Cr₅Mn [Cmmm] by r²SCAN → total magnetic moment 0.00 μB per formula unit